Computed values

Q: What does DFT (PBEsol) give for CdZnSe2 (P-4m2)?
A: The lowest optical phonon at the zone centre (negative if imaginary) is 52.47 cm⁻¹.

Task: estimate the DFT (LDA) result for wurtzite indium monoantimonide (P63mc).
Answer: lowest optical phonon at the zone centre (negative if imaginary) 29.15 cm⁻¹

Q: What does SevenNet-0 (machine-learned potential) give for C2HfTaV (R3m)?
A: The lowest optical phonon at the zone centre (negative if imaginary) is 84.65 cm⁻¹.

Task: estimate the PET-OMat-S (machine-learned potential) result for Al2C2HfTa3 (P3m1).
Answer: lowest optical phonon at the zone centre (negative if imaginary) 57.02 cm⁻¹

Task: estimate the DFT (PBEsol) result for Al4AsBi3 (P-4m2).
Answer: lowest optical phonon at the zone centre (negative if imaginary) 33.09 cm⁻¹

Q: What does DFT (PBEsol) give for HfTiO4 (hafnium titanate) (I-4m2) (at p = 5 GPa)?
A: The lowest optical phonon at the zone centre (negative if imaginary) is -48.85 cm⁻¹, the mean electronic relative permittivity is 5.405, the long-wavelength refractive index (mean over directions) is 2.325 and the birefringence (extraordinary less ordinary index) is -0.148.
In experiments on HfTiO4 (orthorhombic, Pbcn), the refractive index is 2.08 (film, at 550 nm, as deposited, XPS Hf:Ti 0.48:0.52).

Q: What does DFT (PBEsol) give for SrSb (P-62m) (remark: doubtful: the k-mesh, or the interpolation on it, may be too coarse)?
A: The lowest optical phonon at the zone centre (negative if imaginary) is 25.12 cm⁻¹.

Task: estimate the DFT (PBEsol) result for Al3GaN4 (P3m1).
Answer: lowest optical phonon at the zone centre (negative if imaginary) 129.7 cm⁻¹, mean lattice thermal conductivity at 300 K 147.2 W/(m K), lattice thermal conductivity across the c axis at 300 K 181.6 W/(m K), lattice thermal conductivity along the c axis at 300 K 78.58 W/(m K) and mean lattice thermal conductivity at 300 K with a single isotope of each element 152.8 W/(m K)

Q: What does DFT (PBEsol) give for Al2BAs3 (I-4m2)?
A: The lowest optical phonon at the zone centre (negative if imaginary) is 80.48 cm⁻¹, the mean lattice thermal conductivity at 300 K is 38.69 W/(m K), the lattice thermal conductivity across the c axis at 300 K is 44.97 W/(m K) and the mean lattice thermal conductivity at 300 K with a single isotope of each element is 39.06 W/(m K).

Q: What does DFT (PBEsol) give for Al2BeC2 (P-3m1)?
A: The lowest optical phonon at the zone centre (negative if imaginary) is -169.7 cm⁻¹.

Q: What does DFT (PBEsol) give for hcp elemental cadmium (P63/mmc)?
A: The lowest optical phonon at the zone centre (negative if imaginary) is 39.98 cm⁻¹.

Task: estimate the DFT (PBEsol) result for Al2TaTi (I4/mmm).
Answer: lowest optical phonon at the zone centre (negative if imaginary) 135.5 cm⁻¹, resistivity from phonons at 300 K (in the basal plane) 18.70 μΩ cm, resistivity from phonons at 300 K (along c) 18.91 μΩ cm, electron-phonon coupling constant λ 0.441 and electrons' mean free path at 300 K 6.474 nm